DFT results

1. CaP7 (P21/c), (10-2) surface, ending in CaP over 2 P, from the bulk band edges: HSE06 hybrid DFT E_vac − E_CBM 3.12 eV
2. Re3S4Cl (P21/c, monoclinic): r2SCAN meta-GGA formation energy relative to the convex hull 0.0 meV/atom, atomisation energy per atom 5.21 eV/atom, calculated density 6.39 g cm⁻³, energy of formation including the spin-orbit interaction -0.706 eV/atom
3. CdZnO2 (Pc): r2SCAN meta-GGA Zn–O nearest-neighbor distance 1.99 Å, Cd–O nearest-neighbor distance 2.22 Å
4. Bi2S6O21 (P-1): r²SCAN+rVV10 bulk modulus K 37 GPa